DFT results

Ag<sub>2</sub>PtY in I4/mmm, no. 139 by r²SCAN → electrons per atom (filled shells, Y 4d) 2.2, band centre from the Fermi level (filled shells, Y 4d) -3.21 eV, electrons per atom (filled shells, Pt 5d) 9.1, band centre from the Fermi level (filled shells, Pt 5d) -3.32 eV, electrons per atom (filled shells, Ag 4d) 9.8, band centre from the Fermi level (filled shells, Ag 4d) -5.28 eV
Ag3F4 in P63/m by r²SCAN → electrons per atom (filled shells, Ag 4d) 9.7, band centre from the Fermi level (filled shells, Ag 4d) -1.96 eV, electrons per atom (filled shells, F 2p) 5.7, band centre from the Fermi level (filled shells, F 2p) -4.15 eV
AgPdZn<sub>6</sub> in P-6m2, no. 187 by r²SCAN → electrons per atom (filled shells, Pd 4d) 9.6, band centre from the Fermi level (filled shells, Pd 4d) -3.44 eV, electrons per atom (filled shells, Ag 4d) 9.8, band centre from the Fermi level (filled shells, Ag 4d) -5.74 eV, electrons per atom (filled shells, Zn 3d) 10, band centre from the Fermi level (filled shells, Zn 3d) -7.83 eV
Ba<sub>2</sub>Bi<sub>4</sub>In<sub>2</sub>Y in C2/m, no. 12 by r2SCAN+rVV10 → electrons per atom (filled shells, Bi 6s) 1.7, band centre from the Fermi level (filled shells, Bi 6s) -11.03 eV, electrons per atom (filled shells, Bi 6p) 3.9, band centre from the Fermi level (filled shells, Bi 6p) -2.44 eV
Gd<sub>2</sub>O<sub>7</sub>Zr<sub>2</sub> in Fd-3m, no. 227 by r²SCAN → electrons per atom (filled shells, Gd 5d) 1.1, band centre from the valence band top (filled shells, Gd 5d) -2.59 eV, electrons per atom (filled shells, Gd 4f) 7.1, band centre from the valence band top (filled shells, Gd 4f) -2.63 eV, electrons per atom (filled shells, Zr 4d) 1.7, band centre from the valence band top (filled shells, Zr 4d) -3.09 eV
Ba<sub>2</sub>LaO<sub>5</sub>Tl in Cmc2<sub>1</sub>, no. 36 by r²SCAN → electrons per atom (filled shells, Tl 6s) 0.9, band centre from the valence band top (filled shells, Tl 6s) -5.19 eV, electrons per atom (filled shells, Tl 6p) 0.8, band centre from the valence band top (filled shells, Tl 6p) -2.46 eV, electrons per atom (filled shells, Ba 5p) 5.9, band centre from the valence band top (filled shells, Ba 5p) -10.71 eV
AuF<sub>6</sub>Rh in R-3, no. 148 by r²SCAN → electrons per atom (filled shells, Au 5d) 8.9, band centre from the valence band top (filled shells, Au 5d) -3.30 eV, electrons per atom (filled shells, Rh 4d) 6.9, band centre from the valence band top (filled shells, Rh 4d) -2.46 eV, electrons per atom (filled shells, F 2p) 5.5, band centre from the valence band top (filled shells, F 2p) -4.31 eV
Cu<sub>3</sub>InPd<sub>12</sub> in P4/mmm, no. 123 by r²SCAN → electrons per atom (filled shells, In 5p) 1.9, band centre from the Fermi level (filled shells, In 5p) -3.76 eV